Simulation summary

| formula | space group | case | method | remark | result |
|---|---|---|---|---|---|
| beta-MoSi2 | - | holes | r2SCAN + spin-orbit coupling | The undoped crystal's own electrons and holes change the coefficient by 10 μV/K or more up to 10¹⁹ per cm³ at 300 K, up to 10²⁰ at 600 K and up to 10²⁰ at 900 K, and the second set's often at heavier doping and lower temperature too. Those values hang on the gap, and on giving electrons and holes the same relaxation time. HSE06 gives these bands a gap of 0.54 eV | maximum PF/τ at 300 K 8.6 ×10¹⁰ W/(m K² s); maximum PF/τ at 600 K 27 ×10¹⁰ W/(m K² s); maximum PF/τ at 900 K 52 ×10¹⁰ W/(m K² s) |
| Sr2Ni3CuGe4 | P-4m2 | - | r2SCAN | - | enthalpy of formation -0.45 eV per atom |
| Ba2CuSb2 | C2/m | - | r2SCAN+rVV10 | - | modulus of elasticity in shear 25.7 GPa; E 64.0 GPa; Poisson's ratio ν 0.24; volumetric mass density 5.88 g cm⁻³; bulk modulus under hydrostatic loading 41.5 GPa; universal elastic anisotropy index 0.26 |
| KPu2Cl7 | Cmmm | - | r2SCAN+rVV10 | - | splitting between the top valence band and the next same-spin band 0.00 eV |
| Sr2AgBr5 | C2/c | - | r2SCAN+rVV10 | - | electron effective mass for density of states calculations 0.36 mₑ; NC (300 K) 5.3e+18 cm^-3; energy separation to the next conduction band 1.64 eV; hole eff. mass 1.0 mₑ; mh* (DOS) 1.6 mₑ; effective density of states in the valence band at 300 K 5.2e+19 cm^-3 |
| Pt12AgIn3 | P4/mmm | - | r2SCAN | - | absorptive part of the interband relative permittivity at 0.5 eV 107; absorptive part of the interband relative permittivity at 0.75 eV 68; absorptive part of the interband relative permittivity at 1 eV 44; absorptive part of the interband relative permittivity at 1.25 eV 34; absorptive part of the interband relative permittivity at 1.5 eV 33; absorptive part of the interband relative permittivity at 2 eV 29 |
| La6Co13In | I4/mcm | - | r2SCAN | - | mean La Bader volume 26.6 Å3; mean Co Bader volume 13.9 Å3; mean In Bader volume 41.0 Å3 |
| Hf29.5Si6.6Al2.7O30.6N30.6 glass | - | - | r2SCAN+rVV10 | a learned potential made the glass | average Born effective charge of Al 2.96 e; average Born effective charge of Hf 4.80 e; average Born effective charge of N -3.09 e; average Born effective charge of O -2.57 e; average Born effective charge of Si 3.40 e |
| MgNiSi2 | P21/m | - | r2SCAN | - | unscreened intraband plasma energy 5.44 eV; lowest principal unscreened plasma frequency 3.03 eV; lowest plasmon energy 18.01 eV; solar-weighted absorptance of an optically thick sample 44 %; daylight transmittance of a 10 nm film 26 %; bandwidth of hyperbolic dispersion 0.18 eV |
| Y3MnGaS7 | P63 | - | r2SCAN and HSE06 | signs depend on the cell's orientation | piezoelectric charge coefficient d14 1.0 pC/N; piezoelectric charge coefficient d15 0.7 pC/N; piezoelectric charge coefficient d31 3.6 pC/N; piezoelectric charge coefficient d33 -14.9 pC/N |
| trigonal YOF | - | holes | r2SCAN + spin-orbit coupling | - | maximum PF/τ at 300 K 18 ×10¹⁰ W/(m K² s); maximum PF/τ at 600 K 31 ×10¹⁰ W/(m K² s); maximum PF/τ at 900 K 35 ×10¹⁰ W/(m K² s) |
| Fe6NiPt5 | Immm | - | r2SCAN | - | DOS at the Fermi level (SOC included) 0.63 per eV per atom; cohesion energy calculated with SO coupling 5.12 eV per atom |
| GaN | - | vacancy-assisted diffusion of substitutional Zr on Ga sites, q=-2 | HSE06 | this method missed its lab check | migration energy for three-dimensional diffusion 2.65 eV |
| Ti2Ni2GeSb | I-42d | evaluated at temperature T = 300 K | r2SCAN | metallic, and in good metals electrons carry most of the heat; the lattice part leaves out scattering by electrons, so may be too high | phonon thermal conductivity in the a direction inside one 100 nm grain 6.0 W/(m K); intragrain lattice thermal conductivity along b for a grain size of 100 nm 6.0 W/(m K); grain-interior phonon thermal conductivity parallel to c at 100 nm grain size 5.6 W/(m K) |
| YSc15Zr4 | P4/mmm | - | r2SCAN | - | enthalpy of formation 0.08 eV per atom |
| BaNiIrGe2 | I-4m2 | - | r2SCAN | - | ρλ figure of merit along the worst transport axis 30.3 ×10⁻¹⁶ Ω m² |